Computed values

BaYAgSe2S [Cmcm] was studied in HSE06 hybrid DFT, where its calculated minimum direct energy gap equals 2.61 eV and its calculated band gap including spin-orbit coupling equals 2.11 eV.
CsScGeS4 [P2_1/m] was studied in HSE06 hybrid DFT, where its calculated minimum direct energy gap equals 2.73 eV and its calculated band gap including spin-orbit coupling equals 2.72 eV.
Within HSE06 hybrid DFT, BaCe2MnS5 [I4/mcm] is found to have a calculated minimum direct energy gap of 2.21 eV.
Within HSE06 hybrid DFT, RbAuCl2 [R-3m] is found to have a calculated minimum direct energy gap of 5.36 eV, a calculated band gap including spin-orbit coupling of 4.73 eV and a calculated lowest direct energy gap with spin–orbit effects of 5.06 eV.
Within HSE06 hybrid DFT, Rb2NaP [P6_3/mmc] is found to have a calculated minimum direct energy gap of 0.90 eV and a calculated band gap including spin-orbit coupling of 0.89 eV.
Within r2SCAN+U, gallium niobate (GaNbO4) [I4_1md] is found to have a calculated minimum direct energy gap of 2.38 eV.
Within HSE06 hybrid DFT, Rh2Te2BrCl [Cm] is found to have a calculated minimum direct energy gap of 1.53 eV, a calculated band gap including spin-orbit coupling of 1.45 eV and a calculated lowest direct energy gap with spin–orbit effects of 1.49 eV.
Within HSE06 hybrid DFT, RbKS [Pnma] is found to have a calculated minimum direct energy gap of 3.41 eV and a calculated band gap including spin-orbit coupling of 3.41 eV.